compound	symmetry	method	remark	result
Rh4Ni	I4/mmm	GGA-PBEsol	-	unit cell volume 129.2 Å³; number of formula units Z 2; volume per atom 12.92 Å³
Sc₂InGa₂N₅	R3m, No. 160	GGA-PBEsol	-	unit cell volume (hexagonal axes) 323.2 Å³; number of atoms in the cell 30
ordered W₀.₅Mo₀.₅Si₂	P1̄, No. 2	GGA-PBE	-	volume of the unit cell 81.79 Å³; number of atoms in the cell 6; volume per atom 13.63 Å³
BaSrTa₂O₆	P4/mmm, No. 123	vdW-DF-cx	-	unit cell volume 133.7 Å³; number of formula units Z 1
Na2B8O13	P21/c	BEEF-vdW	-	volume of the conventional unit cell 1019 Å³; number of atoms in the cell 92
FePtAgNi₅	P4/mmm, No. 123	r²SCAN	-	conventional cell volume (Z = 1) 97.54 Å³
Ba₃Bi₂TeO₉	P3̄c1, No. 165	LAK	-	unit-cell volume 510.9 Å³; number of atoms in the cell 30; volume per atom 17.03 Å³
HfZrH4	Imma	r²SCAN	doubtful: the cells may differ in a second way, such as a distortion that only some of them made, so their differences needn't come from the stated change	cell volume V (48 atoms) 427.4 Å³